Calculated properties

With r2SCAN+rVV10, we obtain for LiPN<sub>2</sub> (I-42d) a net spin moment of 0.00 μB/atom.

Calculations on C15 CaAl<sub>2</sub> with PBEsol with the coupling to phonons yield an electronic specific heat coefficient γ of 4.21 mJ/(mol K²).

Calculations on PtAsS (P2<sub>1</sub>3) with PBEsol yield a net spin moment of 0.00 μB/atom.

With PBEsol, we obtain for antiperovskite Ca<sub>3</sub>NSb (ε_[001] = +1.2%, uniaxial) an incompressibility of 61 GPa.

With r2SCAN+rVV10, we obtain for the cesium bismuth indium bromide Cs<sub>2</sub>BiInBr<sub>6</sub> (R-3) a volume of 39.4 Å³ per atom.

With PBEsol, we obtain for the tantalum ruthenium nitride TaRuN (P4/nmm) an a-axis length of 2.999 angstrom, a unit cell dimension c of 7.866 angstrom, a ρ<sub>calc</sub> of 13.90 g/cm3 and a nearest-neighbor distance averaged over all atoms of 2.116 angstrom.

Calculations on WSiN2 (P3m1) with r2SCAN yield an electronic density of states near the Fermi level (within about 0.2 eV) of 0.081 states/eV per atom.

With r2SCAN+rVV10, we obtain for NiCoO3 (R3) a ΔE<sub>f</sub> of -1.26 eV atom⁻¹.

Calculations on rocksalt sodium fluoride (ε_[111] = +2%, uniaxial) with PBEsol yield a lowest zone-center optical phonon frequency (negative if imaginary) of 235.4 cm⁻¹.

With r2SCAN, we obtain for Ca₂CrRuO₆ (P2₁/m, No. 11) a volume of 11.0 Å³ per atom.

With PET-OMAD, anharmonic (SCPH), static frequency at 300 K, on a structure that the potential relaxed and DFT didn't, we obtain for the potassium yttrium silicide KYSi (P4/nmm) (temperature: 300) a static frequency of the lowest Γ-point optical phonon at 300 K from SCPH with a machine-learned potential of 53 cm⁻¹.

Calculations on the Ni-Cu-Al compound NiCuAl (P3m1) with SevenNet-0 (machine-learned potential) yield a volume of 12.5 Å³ per atom.